[r2SCAN+rVV10 shifted to the HSE06 gap] InI₂F (Immm): refractive index at 589 nm (along a) = 2.38, refractive index at 589 nm (along b) = 1.90, refractive index at 589 nm (along c) = 2.38
[r2SCAN+rVV10 shifted to the HSE06 gap] lithium indium plutonium bromide (LiIn₂PuBr₆) (R3̄): refractive index at 589 nm (across c) = 2.03, refractive index at 589 nm (along c) = 1.97
[r2SCAN shifted to the HSE06 gap] BaPdO3 (R-3m): refractive index at 589 nm (across c) = 2.80, refractive index at 589 nm (along c) = 2.96
[r2SCAN+U+rVV10 shifted to the HSE06 gap] TlMnGe₂Br₈ (P1̄): refractive index at 589 nm (at 42° from a) = 1.98, refractive index at 589 nm (at 38° from c) = 2.22, refractive index at 589 nm (at 47° from b) = 2.39
[r2SCAN shifted to the HSE06 gap] zinc aluminum selenide (Zn₃Al₂Se₆) (R3): refractive index at 589 nm (across c) = 2.51, refractive index at 589 nm (along c) = 2.55
[r2SCAN shifted to the HSE06 gap] Al2GeO4 (Ama2): refractive index at 589 nm (along a) = 1.79, refractive index at 589 nm (along b) = 1.73, refractive index at 589 nm (along c) = 1.83
[r2SCAN+rVV10 shifted to the HSE06 gap] AlIrCl6 (C2): refractive index at 589 nm (perpendicular to the ab plane) = 1.95, refractive index at 589 nm (along a) = 2.05, refractive index at 589 nm (along b) = 2.06
[r2SCAN+rVV10 shifted to the HSE06 gap] PaBrCl₄ (Pnnm): refractive index at 589 nm (along a) = 1.87, refractive index at 589 nm (along b) = 1.87, refractive index at 589 nm (along c) = 1.84
[r2SCAN+rVV10 shifted to the HSE06 gap] Cs₂Zn₃GeP₄ (C222): refractive index at 589 nm (along a) = 3.26, refractive index at 589 nm (along b) = 2.76, refractive index at 589 nm (along c) = 3.27
[r2SCAN shifted to the HSE06 gap] lanthanum copper magnesium selenide (LaCuMgSe₃) (P2₁/m): refractive index at 589 nm (at 38° from a) = 2.85, refractive index at 589 nm (along b) = 3.01, refractive index at 589 nm (at 25° from c) = 3.02
[r2SCAN+rVV10 shifted to the HSE06 gap] CsCeTiS4 (P21/m): refractive index at 589 nm (nearly perpendicular to the ab plane) = 2.10, refractive index at 589 nm (along b) = 2.13, refractive index at 589 nm (at 3° from a) = 2.24
[r2SCAN+rVV10 shifted to the HSE06 gap] Cs₃Ge₂Cl₇ (I4/mmm): refractive index at 589 nm (across c) = 2.39, refractive index at 589 nm (along c) = 2.10
[r2SCAN+rVV10 shifted to the HSE06 gap] Ag₃TeSe₃Cl (R3m): refractive index at 589 nm (across c) = 3.35, refractive index at 589 nm (along c) = 2.70
[r2SCAN+rVV10 shifted to the HSE06 gap] C₁₀H₁₀Br₈N₂Sn (P1̄): refractive index at 589 nm (at 32° from a) = 1.81, refractive index at 589 nm (at 57° from b) = 1.99, refractive index at 589 nm (at 35° from b) = 2.09
[r2SCAN+rVV10 shifted to the HSE06 gap] Sr2CaSbN (P4/mmm): refractive index at 589 nm (across c) = 3.34, refractive index at 589 nm (along c) = 3.19
[r2SCAN shifted to the HSE06 gap] Cm₂O₂Se (P3̄m1): refractive index at 589 nm (across c) = 2.48, refractive index at 589 nm (along c) = 2.53
[BEEF-vdW] Au₄TeSe₅ (I4/m): refractive index at 589 nm = 2.048, extinction coefficient at 193 nm = 1.190
[r2SCAN+rVV10 shifted to the HSE06 gap] C₁₇H₁₅NO₂S (P1̄): refractive index at 589 nm (at 14° from b) = 1.71, refractive index at 589 nm (at 19° from c) = 1.91, refractive index at 589 nm (at 18° from a) = 1.93
[r2SCAN shifted to the HSE06 gap] Cu2PdO4 (P-1): refractive index at 589 nm (at 27° from c) = 3.41, refractive index at 589 nm (at 44° from a) = 5.08, refractive index at 589 nm (at 45° from b) = 5.65
[r2SCAN+rVV10 shifted to the HSE06 gap] ZrGeSeS3 (Cmc21): refractive index at 589 nm (along a) = 3.77, refractive index at 589 nm (along b) = 2.89, refractive index at 589 nm (along c) = 3.47
[r2SCAN+rVV10 shifted to the HSE06 gap] barium silver bromide (BaAgBr₃) (C2/m): refractive index at 589 nm (at 36° from c) = 1.91, refractive index at 589 nm (along b) = 1.92, refractive index at 589 nm (at 35° from a) = 1.96
[r2SCAN+U shifted to the HSE06 gap] Li₃MnSbO₆ (C2): refractive index at 589 nm (perpendicular to the ab plane) = 1.93, refractive index at 589 nm (along a) = 2.09, refractive index at 589 nm (along b) = 2.12
[r2SCAN+U shifted to the HSE06 gap] magnesium iron scandium oxide (MgFeScO₄) (Imma): refractive index at 589 nm (along a) = 1.99, refractive index at 589 nm (along b) = 2.03, refractive index at 589 nm (along c) = 2.03
[r2SCAN+rVV10 shifted to the HSE06 gap] Ba3GaAs3 (Cmce): refractive index at 589 nm (along a) = 3.68, refractive index at 589 nm (along b) = 3.50, refractive index at 589 nm (along c) = 3.49